Calculated properties

Within r²SCAN, Ta8B11 (space group Imm2) is found to have a density of electronic states at ε_F of 0.23 per eV per atom.
tetragonal Ag5Ga3 (space group P-4m2) was studied in r²SCAN, where its density of electronic states at ε_F equals 0.29 per eV per atom.